Computed values

triclinic MnCoP$_2$O$_7$ in P1, 300 K; r²SCAN+U; phonon thermal conductivity: 1.9 W/mK; isotopically pure lattice thermal conductivity: 1.9 W/mK; lattice thermal conductivity including grain-boundary scattering (100 nm grains): 1.7 W/mK; lattice thermal diffusivity (D$_{lat}$): 0.75 mm²/s; constant-volume volumetric heat capacity ρc_v: 2.48 MJ/(m³ K)